Computed values

Task: estimate the HSE06 result for ScLa2Y (space group P4/mmm).
Answer: calculated band gap 0.0 eV

Q: What does r2SCAN give for Mg2TiPt3 (space group P4/mmm)?
A: The mean Bader charge (Mg) is 1.61 e, the mean Bader charge (Ti) is 1.51 e and the mean Bader charge (Pt) is -1.58 e.

Q: What does r2SCAN give for BiZnF5 (space group C2/c)?
A: The formation energy is -2.5 eV per atom.

Q: What does r2SCAN+rVV10 give for Rb2TiI4Br2 (space group C2/m)?
A: The distance to the next valence band is 0.06 eV.

Q: What does HSE06 give for Cu2ZnSiS2Te2 (space group C2) ((001) in-plane biaxial strain of +0.75%)?
A: The volume is 22 Å³ per atom.

Task: estimate the r2SCAN result for Sc4Ni2ZnGa (space group R-3m).
Answer: resistivity times mean free path along worst axis 11.3 ×10⁻¹⁶ Ω m²

Q: What does GW (G₀W₀@r2SCAN) give for AgCuBi2O2S2 (space group P-4m2)?
A: The onset of strong absorption (10 per μm) is 2.224 eV, the reflectance at 589 nm is 33.42 %, the refractive index at 589 nm is 3.725, the extinction coefficient at 589 nm is 0.231, the refractive index at 193 nm is 2.298 and the extinction coefficient at 193 nm is 2.084.

Task: estimate the LDA result for VWCN (space group Pm) (remark: doubtful: it includes the strain energy of another functional's geometry).
Answer: formation energy -0.8 eV per atom